Calculated properties

| Formula | Space group | Theory | Result |
|---|---|---|---|
| xenotime-type ErAsO4 | - | r2SCAN | volume of the conventional unit cell 306.0 Å³; number of atoms in the cell 24; volume per atom 12.75 Å³ |
| tetragonal Fe4Co3Ni | #123 | PBE | volume of the conventional unit cell 92.08 Å³; number of atoms in the cell 8 |
| cubic Zr3ScN4 | #221 | MACE-MPA-0 (machine-learned potential) | volume of the conventional unit cell 96.22 Å³; number of atoms in the cell 8 |
| Sr2HfZrO6 | Pmm2 | SevenNet-0 (machine-learned potential) | volume of the conventional unit cell 145.6 Å³; number of formula units Z 1; volume per atom 14.56 Å³ |
| ceria (CeO2) | #225 | RPBE | volume of the conventional unit cell (12 atoms) 166.9 Å³; volume per atom 13.91 Å³ |
| orthorhombic InGa2N3 | #44 | PBEsol | volume of the conventional unit cell 151.2 Å³; number of formula units Z 2 |
| monoclinic Sr7LaSc2V6O24 | #12 | r2SCAN | volume of the conventional unit cell 947.2 Å³; number of formula units Z 2; volume per atom 11.84 Å³ |
| hexagonal GdYO2 | #194 | BEEF-vdW | volume of the conventional unit cell 150.0 Å³; number of atoms in the cell 8 |
| orthorhombic ScInZr2O4 | #65 | MACE-MPA-0 (machine-learned potential) | volume of the conventional unit cell 212.7 Å³; number of atoms in the cell 16 |
| La2RhAl4Ge2 | I4/mmm | r2SCAN | volume of the conventional unit cell (18 atoms) 374.9 Å³; volume per atom 20.83 Å³ |
| clinopyroxene MgGeO3 | #15 | r2SCAN | volume of the conventional unit cell 434.9 Å³; number of atoms in the cell 40 |
| hexagonal MnSn | #191 | r2SCAN | volume of the conventional unit cell (6 atoms) 120.5 Å³ |
| rhombohedral SrAg2Se2 | #166 | HSE06 | volume of the conventional unit cell (hexagonal axes) 368.1 Å³; number of formula units Z 3; volume per atom 24.54 Å³ |
| monoclinic Cu3PSe2S2 | #7 | r2SCAN | volume of the conventional unit cell (16 atoms) 299.5 Å³ |
| cubic SrHfO3 | Pm-3m | vdW-DF-cx | volume of the conventional unit cell (Z = 1) 69.83 Å³ |
| monoclinic IrSiS | #14 | r2SCAN | volume of the conventional unit cell 191.2 Å³; number of atoms in the cell 12 |
| HfPbGe2 | P-4m2 | PET-OMAD-S (machine-learned potential) | volume of the conventional unit cell 119.4 Å³; number of atoms in the cell 4 |
| monoclinic Ta2NbPC2 | #6 | WC | volume of the conventional unit cell 82.35 Å³; number of formula units Z 1 |
| monoclinic Hf5ZrN6 | #10 | r2SCAN | volume of the conventional unit cell 139.0 Å³; number of atoms in the cell 12 |
| La2ZnBi4 | P-4m2 | r2SCAN | volume of the conventional unit cell 216.9 Å³; number of formula units Z 1 |
| tetragonal Ba2Ag3Se2S2 | #139 | SevenNet-l3i5 (machine-learned potential) | volume of the conventional unit cell (18 atoms) 463.6 Å³ |
| tetragonal ZrCoRh2 | #123 | PBEsol | volume of the conventional unit cell 56.60 Å³; number of atoms in the cell 4 |
| orthorhombic Ag2BiScSe4 | #38 | r2SCAN | volume of the conventional unit cell 442.9 Å³; number of atoms in the cell 16 |
| hexagonal BaCr2ReO6 | #182 | r2SCAN+U | volume of the conventional unit cell 290.6 Å³; number of atoms in the cell 20; volume per atom 14.53 Å³ |
| YAu8 | P-31m | r2SCAN | volume of the conventional unit cell (Z = 1) 166.6 Å³; volume per atom 18.51 Å³ |
| cubic TiCuZnAl | #216 | AM05 | volume of the conventional unit cell (Z = 4) 222.2 Å³ |
| rhombohedral NaHfRuH6 | #146 | r2SCAN | volume of the conventional unit cell (hexagonal axes) 225.4 Å³; number of formula units Z 3; volume per atom 8.350 Å³ |
| tetragonal Hf2Si2PI | #99 | PBEsol | volume of the conventional unit cell (6 atoms) 113.5 Å³ |
| α-Li2Te2O5 | - | r2SCAN+rVV10 | volume of the conventional unit cell (36 atoms) 486.4 Å³; volume per atom 13.51 Å³ |
| SnGe6Si | P3m1 | r2SCAN | volume of the conventional unit cell (8 atoms) 191.1 Å³ |
| rhombohedral CaMgSe2 | #166 | AM05 | volume of the conventional unit cell (hexagonal axes, Z = 3) 276.9 Å³ |
| orthorhombic YScO3 | #31 | MACE-MPA-0 (machine-learned potential) | volume of the conventional unit cell 240.4 Å³; number of atoms in the cell 20 |